Simulation summary

- orthorhombic SrLaAgSeS2 (Cmcm, No. 63): r2SCAN+rVV10 distance to the next valence band 0.00 eV
- α-PbSnF4 (P4/nmm): r2SCAN+rVV10 distance to the next valence band 0.33 eV
- monoclinic SnAs4S7 (P21/m, No. 11): r2SCAN+rVV10 distance to the next valence band 0.69 eV
- monoclinic RbHgF2 (Pm, No. 6): r2SCAN distance to the next valence band 1.39 eV